According to DFT (r2SCAN), MnPd6Zn (space group P4/mmm) has an orbital-resolved DOS at EF for Mn 3d (eV⁻¹ per Mn atom) of 0.19, an orbital-resolved DOS at EF for Pd 4d (eV⁻¹ per Pd atom) of 0.97 and an orbital-resolved DOS at EF for Zn 3d (eV⁻¹ per Zn atom) of 0.009. According to DFT (r2SCAN), La2Pd21Si6 (space group Fm-3m) has an orbital-resolved DOS at EF for La 5d (eV⁻¹ per La atom) of 0.36, an orbital-resolved DOS at EF for La 4f (eV⁻¹ per La atom) of 0.067, an orbital-resolved DOS at EF for Pd 4d (eV⁻¹ per Pd atom) of 0.28 and an orbital-resolved DOS at EF for Si 3p (eV⁻¹ per Si atom) of 0.56. At the DFT (r2SCAN) level, MgCu5Zn2 (space group P4/mmm) shows an orbital-resolved DOS at EF for Cu 3d (eV⁻¹ per Cu atom) of 0.084 and an orbital-resolved DOS at EF for Zn 3d (eV⁻¹ per Zn atom) of 0.007. At the DFT (r2SCAN) level, Ti3NbGa2C2 (space group P3m1) shows an orbital-resolved DOS at EF for Ti 3d (eV⁻¹ per Ti atom) of 0.57, an orbital-resolved DOS at EF for Nb 4d (eV⁻¹ per Nb atom) of 0.67, an orbital-resolved DOS at EF for Ga 4s (eV⁻¹ per Ga atom) of 0.017, an orbital-resolved DOS at EF for Ga 4p (eV⁻¹ per Ga atom) of 0.12 and an orbital-resolved DOS at EF for C 2p (eV⁻¹ per C atom) of 0.027. According to DFT (r2SCAN), Dy2InGe2 (space group P4/mbm) has an orbital-resolved DOS at EF for Dy 5d (eV⁻¹ per Dy atom) of 0.52, an orbital-resolved DOS at EF for In 5s (eV⁻¹ per In atom) of 0.26, an orbital-resolved DOS at EF for In 5p (eV⁻¹ per In atom) of 0.21, an orbital-resolved DOS at EF for Ge 4s (eV⁻¹ per Ge atom) of 0.070 and an orbital-resolved DOS at EF for Ge 4p (eV⁻¹ per Ge atom) of 0.22. According to DFT (r2SCAN), YPdIn5 (space group P4/mmm) has an orbital-resolved DOS at EF for Y 4d (eV⁻¹ per Y atom) of 0.55, an orbital-resolved DOS at EF for Pd 4d (eV⁻¹ per Pd atom) of 0.22, an orbital-resolved DOS at EF for In 5s (eV⁻¹ per In atom) of 0.11 and an orbital-resolved DOS at EF for In 5p (eV⁻¹ per In atom) of 0.27. According to DFT (r2SCAN), Y2Sc4Al3N3 (space group C2/c) has an orbital-resolved DOS at EF for Y 4d (eV⁻¹ per Y atom) of 0.34, an orbital-resolved DOS at EF for Sc 3d (eV⁻¹ per Sc atom) of 0.32, an orbital-resolved DOS at EF for Al 3p (eV⁻¹ per Al atom) of 0.10 and an orbital-resolved DOS at EF for N 2p (eV⁻¹ per N atom) of 0.013. At the r²SCAN+rVV10 level, Ca4PuSe5 (space group I4/mmm) shows an orbital-resolved DOS at EF for Ca 3d (eV⁻¹ per Ca atom) of 0.055, an orbital-resolved DOS at EF for Pu 6d (eV⁻¹ per Pu atom) of 0.24, an orbital-resolved DOS at EF for Pu 5f (eV⁻¹ per Pu atom) of 1.07 and an orbital-resolved DOS at EF for Se 4p (eV⁻¹ per Se atom) of 0.011. At the DFT (r2SCAN) level, Sc4FeCu3 (space group P4/mmm) shows an orbital-resolved DOS at EF for Sc 3d (eV⁻¹ per Sc atom) of 0.80, an orbital-resolved DOS at EF for Fe 3d (eV⁻¹ per Fe atom) of 1.77 and an orbital-resolved DOS at EF for Cu 3d (eV⁻¹ per Cu atom) of 0.11. According to DFT (r2SCAN), Li15Ta16O48 (space group R3) has an orbital-resolved DOS at EF for Ta 5d (eV⁻¹ per Ta atom) of 0.012 and an orbital-resolved DOS at EF for O 2p (eV⁻¹ per O atom) of 0.28. At the DFT (r2SCAN) level, Sc4HfZn5 (space group P4/mmm) shows an orbital-resolved DOS at EF for Sc 3d (eV⁻¹ per Sc atom) of 1.16, an orbital-resolved DOS at EF for Hf 5d (eV⁻¹ per Hf atom) of 1.18 and an orbital-resolved DOS at EF for Zn 3d (eV⁻¹ per Zn atom) of 0.019. According to DFT (r2SCAN), CeCu2Si2 (space group I4/mmm) has an orbital-resolved DOS at EF for Ce 5d (eV⁻¹ per Ce atom) of 0.32, an orbital-resolved DOS at EF for Ce 4f (eV⁻¹ per Ce atom) of 1.22, an orbital-resolved DOS at EF for Cu 3d (eV⁻¹ per Cu atom) of 0.059 and an orbital-resolved DOS at EF for Si 3p (eV⁻¹ per Si atom) of 0.18.